{"compound": "K2NiO3", "space_group": "Cmcm", "method": "r2SCAN+U", "crystal density [g/cc]": 2.90, "formation energy with respect to competing phases [meV/atom]": 108}
{"compound": "LiGaTi2O6", "space_group": "Cm", "method": "DFT-PBEsol", "crystal density [g/cc]": 4.16, "formation energy with respect to competing phases [meV/atom]": 49}
{"compound": "Ba5Sb2Te", "space_group": "Pnma", "method": "r2SCAN+rVV10", "crystal density [g/cc]": 5.17, "cohesive energy (E_coh) [eV/atom]": 3.72}
{"compound": "Hf2Zr3Ga3", "space_group": "P63/mcm", "method": "DFT-PBEsol", "crystal density [g/cc]": 8.94, "total density of states (TDOS) at EF [per eV per atom]": 1.03}
{"compound": "Hf3O5", "space_group": "P21/c", "method": "DFT-r2SCAN", "crystal density [g/cc]": 10.22, "formation energy with respect to competing phases [meV/atom]": 88, "cohesive energy (E_coh) [eV/atom]": 7.64, "total density of states (TDOS) at EF [per eV per atom]": 0.11}
{"compound": "LaCrN3", "space_group": "C2/c", "method": "DFT-r2SCAN", "crystal density [g/cc]": 5.21}
{"compound": "Zr8Si7O28(AsO4)", "space_group": "I-4", "method": "PBE0", "crystal density [g/cc]": 5.28, "formation energy with respect to competing phases [meV/atom]": 116}
{"compound": "Si0.72Mg0.28O0.97N0.5 glass", "method": "a learned potential", "density (d) [g/cc]": 2.706, "atomic number density ρ0 [atoms/nm³]": 81.230, "cation coordination number (average)": 4.198}
{"compound": "amorphous Sn62In24Ga8Si6 oxide", "method": "r2SCAN+rVV10", "remark": "a learned potential made the glass", "mass per unit volume [g/cc]": 6.224, "Young's modulus [GPa]": 113.306, "avg. CN of cations": 5.568, "average distance between bonded atoms [Å]": 2.058, "formation energy E_f [eV/atom]": -1.833}
{"compound": "VWNi2B2", "space_group": "Pmn21", "method": "DFT-r2SCAN", "crystal density [g/cc]": 10.53, "formation energy with respect to competing phases [meV/atom]": 14, "cohesive energy (E_coh) [eV/atom]": 6.21, "total density of states (TDOS) at EF [per eV per atom]": 0.53}
{"compound": "Pd5Se4", "space_group": "P2", "method": "DFT-r2SCAN", "crystal density [g/cc]": 7.66, "formation energy with respect to competing phases [meV/atom]": 90, "total density of states (TDOS) at EF [per eV per atom]": 0.44}
{"compound": "YNiAs", "space_group": "P-6m2", "method": "DFT-PBEsol", "crystal density [g/cc]": 6.937, "mean nearest-neighbour (NN) spacing [Å]": 2.538, "lattice parameter a [Å]": 3.990, "unit-cell edge length c [Å]": 3.864, "average distance from the As site to its 3 nearest neighbors [Å]": 2.304}